DFT results

Ca1 P2 Rh2 (I4/mmm); LDA; volume of the conventional unit cell (10 atoms) 149.5 Å³; volume per atom 14.95 Å³
Co3CuAl6 (P3m1); MACE-MPA-0 (machine-learned potential); volume of the conventional unit cell 139.1 Å³; number of atoms in the cell 10
C2 Cr1 Fe1 Na6 O14 Si2 (Pm); r²SCAN+rVV10 (remark: not the ground state); volume of the conventional unit cell 294.2 Å³; number of atoms in the cell 26
S3 Sr1 Tl4 (I4/mcm); r2SCAN; volume of the conventional unit cell (32 atoms) 872.3 Å³; volume per atom 27.26 Å³